First-principles data

cubic aurous iodide [F-43m] by r2SCAN+rVV10 → total magnetic moment 0.00 μB per formula unit
tetragonal CaPdF<sub>4</sub> [I4/mcm] by HSE06 → total magnetic moment 0.00 μB per formula unit
orthorhombic Mn<sub>4</sub>NiSi<sub>5</sub> [P2<sub>1</sub>2<sub>1</sub>2<sub>1</sub>] by r2SCAN → total magnetic moment 0.00 μB per formula unit
SiPN3 [Cc] by r2SCAN+rVV10 → total magnetic moment 0.00 μB per formula unit
MgBe2H6 [I4/mcm] by r2SCAN → total magnetic moment 0.00 μB per formula unit
monoclinic MnCo<sub>2</sub>Ni<sub>2</sub> [C2/m] by LDA (remark: another spin order may be lower) → total magnetic moment 3.40 μB per formula unit
monoclinic MnIr<sub>2</sub>Se<sub>4</sub> [P2/m] by r2SCAN → total magnetic moment 0.00 μB per formula unit
KBiO3 [P6322] by r2SCAN+rVV10 → total magnetic moment 0.00 μB per formula unit
PdNi3 [Cmmm] by PBEsol (remark: another spin order may be lower) → total magnetic moment 2.42 μB per formula unit
tetragonal Co<sub>8</sub>Cu [I4/mmm] by HSE06 (remark: doubtful: it relaxed to a cell whose proportions differ from the given one's by over 8%) → total magnetic moment 16.42 μB per formula unit
trigonal Ti<sub>2</sub>V<sub>2</sub>SSe<sub>7</sub> [P3m1] by r2SCAN+D3(BJ) (remark: another spin order may be lower) → total magnetic moment 1.97 μB per formula unit
trigonal MnCoNi [P3m1] by r2SCAN (remark: doubtful; another spin order may be lower) → total magnetic moment 5.40 μB per formula unit
cubic cadmium(II) selenide [Fm-3m] by r2SCAN+rVV10 → total magnetic moment 0.00 μB per formula unit
Cu2MgTe2 [P-3m1] by r2SCAN → total magnetic moment 0.00 μB per formula unit
monoclinic KNi<sub>3</sub>(PO<sub>4</sub>)(P<sub>2</sub>O<sub>7</sub>) [P2<sub>1</sub>/c] by r2SCAN+U (remark: the magnetic order is undecided) → total magnetic moment 0.00 μB per formula unit
orthorhombic Hf<sub>2</sub>CoPt<sub>3</sub>Si<sub>4</sub> [C222] by PBEsol (remark: another spin order may be lower) → total magnetic moment 0.77 μB per formula unit
monoclinic manganese dibromide [C2/m] by PBE0-1/3 → total magnetic moment 0.00 μB per formula unit
orthorhombic KGd<sub>2</sub>CuS<sub>4</sub> [Cmcm] by r2SCAN → total magnetic moment 0.00 μB per formula unit
AuCrS₄ [P2/m] by HSE06 → total magnetic moment 0.00 μB per formula unit
Li5Zn2GaN4 [I-4] by r2SCAN → total magnetic moment 0.00 μB per formula unit
trigonal MgZnO<sub>2</sub> [P3m1] by PBEsol → total magnetic moment 0.00 μB per formula unit
monoclinic Ag<sub>7</sub>V<sub>16</sub>O<sub>40</sub> [Cm] by r2SCAN+U → total magnetic moment 7.00 μB per formula unit
hexagonal Ti<sub>2</sub>Ni<sub>4</sub>P<sub>3</sub> [P-62m] by r2SCAN+rVV10 → total magnetic moment 0.00 μB per formula unit
orthorhombic TaNiB<sub>2</sub> [Pnma] by PBE → total magnetic moment 0.00 μB per formula unit